Within DFT (r2SCAN), Cr2CoPt9 (space group P4/mmm) is found to have a nearest neighbours (Co–Pt) of 2.73 Å, a nearest neighbours (Pt–Pt) of 2.73 Å and a nearest neighbours (Cr–Pt) of 2.76 Å. Ba3Sr2CaTe6 (space group C2/m) was studied in r²SCAN+rVV10, where its energy above hull equals 17 meV/atom, its cohesive energy equals 4.36 eV/atom, its density equals 4.92 g/cm³ and its formation energy with spin-orbit coupling equals -2.034 eV/atom. amorphous Al76Si24 oxynitride with 37% N was studied in r²SCAN+rVV10 (remark: a learned potential made the glass), where its density equals 3.06 g/cm³. NiAuSe2 (space group P6_3/mmc) was studied in DFT (r2SCAN), where its plasma frequency equals 2.73 eV, its rms Fermi velocity equals 4.54 ×10⁵ m/s, its resistivity times mean free path equals 31.6 ×10⁻¹⁶ Ω m², its lowest plasma frequency equals 1.09 eV, its highest plasma frequency equals 3.26 eV and its resistivity times mean free path along best axis equals 22.7 ×10⁻¹⁶ Ω m².